Computed values

When Ti8S3 in C2/m is calculated with r²SCAN, the hull distance is 9 meV atom⁻¹, the cohesion energy is 5.20 eV per atom, the total DOS at the Fermi energy is 0.74 per eV per atom, the band value of the electronic specific heat coefficient is 19.2 mJ/(mol K²) and the mass per unit volume is 4.77 g cm⁻³.
We ran r²SCAN on Ir1 Pt2 Zn3 Zr3 in P-62m, No. 189 and found that its hull distance is 65 meV atom⁻¹, its cohesion energy is 5.26 eV per atom, its total DOS at the Fermi energy is 0.64 per eV per atom, its band value of the electronic specific heat coefficient is 13.50 mJ/(mol K²), its mass per unit volume is 11.31 g cm⁻³ and its SOC-corrected formation energy is -0.812 eV per atom.
We ran r²SCAN on Ni1 Sb1 Sc1 in P63/mmc, No. 194 and found that its hull distance is 209 meV atom⁻¹, its cohesion energy is 4.52 eV per atom, its total DOS at the Fermi energy is 0.54 per eV per atom, its band value of the electronic specific heat coefficient is 3.81 mJ/(mol K²), its mass per unit volume is 6.74 g cm⁻³ and its SOC-corrected formation energy is -0.776 eV per atom.
We ran r²SCAN on Ca2RhGa12 in P4/mmm and found that its hull distance is 15 meV atom⁻¹, its cohesion energy is 3.30 eV per atom, its total DOS at the Fermi energy is 0.29 per eV per atom, its band value of the electronic specific heat coefficient is 10.3 mJ/(mol K²) and its mass per unit volume is 5.91 g cm⁻³.
When Al1 Fe6 Si1 in P4/mmm, No. 123 is calculated with r²SCAN, the hull distance is 9 meV atom⁻¹, the cohesion energy is 4.72 eV per atom, the total DOS at the Fermi energy is 0.44 per eV per atom, the band value of the electronic specific heat coefficient is 8.24 mJ/(mol K²) and the mass per unit volume is 6.86 g cm⁻³.
When Mg2 Sn3 Y1 in Cmmm, No. 65 is calculated with r²SCAN, the hull distance is 84 meV atom⁻¹, the cohesion energy is 3.25 eV per atom, the total DOS at the Fermi energy is 0.39 per eV per atom, the band value of the electronic specific heat coefficient is 5.58 mJ/(mol K²), the mass per unit volume is 5.64 g cm⁻³ and the SOC-corrected formation energy is -0.366 eV per atom.
When Pd7Bi3 in C2/m is calculated with r²SCAN, the hull distance is 58 meV atom⁻¹, the cohesion energy is 3.76 eV per atom, the total DOS at the Fermi energy is 0.48 per eV per atom, the band value of the electronic specific heat coefficient is 11.2 mJ/(mol K²), the mass per unit volume is 12.58 g cm⁻³ and the SOC-corrected formation energy is -0.140 eV per atom.
When Ag1 Sn1 Zn1 in C2/m, No. 12 is calculated with r²SCAN, the hull distance is 127 meV atom⁻¹, the cohesion energy is 2.44 eV per atom, the total DOS at the Fermi energy is 0.29 per eV per atom, the band value of the electronic specific heat coefficient is 2.01 mJ/(mol K²), the mass per unit volume is 8.04 g cm⁻³ and the SOC-corrected formation energy is 0.096 eV per atom.